Calculated properties

With PBE, we obtain for Ga<sub>2</sub>La [P6/mmm, no. 191] a conventional cell volume (Z = 1) of 72.79 Å³.

Calculations on RbTlTe2 [P63/mmc] with PET-OMat-S (machine-learned potential) yield a unit cell volume (8 atoms) of 312.5 Å³.

With PET-OMat-S (machine-learned potential), we obtain for CdHfSb [P4/nmm] a unit cell volume of 144.2 Å³ and a number of formula units Z of 2.

With r2SCAN, we obtain for VMoB3 [Cmcm] a unit-cell volume of 176.0 Å³ and a number of atoms in the cell of 20.

With PBEsol, we obtain for Ba<sub>3</sub>Bi<sub>2</sub>CaSn<sub>2</sub> [Fmmm, no. 69] a unit-cell volume of 1088 Å³ and a number of formula units Z of 4.

With PBEsol, we obtain for O<sub>3</sub>Sn<sub>2</sub>Sr [P2<sub>1</sub>/m, no. 11] a unit-cell volume (Z = 2) of 204.9 Å³.

With r2SCAN, we obtain for SSeSn<sub>4</sub>Te<sub>2</sub> [P-1, no. 2] a unit cell volume of 229.9 Å³, a number of formula units Z of 1 and a volume per atom of 28.74 Å³.

With MACE-MPA-0 (machine-learned potential), we obtain for CN<sub>3</sub>Nb<sub>2</sub>Ta<sub>2</sub> [C2/m, no. 12] a unit-cell volume of 174.6 Å³ and a number of atoms in the cell of 16.

With r2SCAN, we obtain for tetrapalladium sulfide [P-42<sub>1</sub>c, no. 114] a unit cell volume of 149.2 Å³ and a number of formula units Z of 2.

Calculations on B10N8AsP [C222] with PET-MAD-S 1.6 (machine-learned potential) yield a volume of the unit cell of 276.2 Å³, a number of atoms in the cell of 40 and a volume per atom of 6.904 Å³.

Calculations on Al<sub>2</sub>AsP [F-43m, no. 216] with PBEsol yield a cell volume (64 atoms) of 1386 Å³ and a volume per atom of 21.66 Å³.

Calculations on FeMn<sub>2</sub>MoO<sub>6</sub> [Pna2<sub>1</sub>, no. 33] with r²SCAN+U yield a cell volume V (40 atoms) of 467.2 Å³.

With r2SCAN, we obtain for AgCs<sub>2</sub>F<sub>6</sub>Sc [Fm-3m, no. 225] a volume of the unit cell of 723.5 Å³ and a number of formula units Z of 4.

Calculations on F<sub>5</sub>LiZn<sub>2</sub> [Cmcm, no. 63] with r2SCAN yield a cell volume V of 387.5 Å³ and a number of atoms in the cell of 32.

Calculations on AgNi<sub>3</sub> [Pm-3m, no. 221] with PBEsol yield a cell volume V (4 atoms) of 47.67 Å³ and a volume per atom of 11.92 Å³.

With SevenNet-0 (machine-learned potential), we obtain for Ca<sub>2</sub>CuMg<sub>2</sub> [R-3m, no. 166] a unit-cell volume (hexagonal axes) of 386.2 Å³ and a number of formula units Z of 3.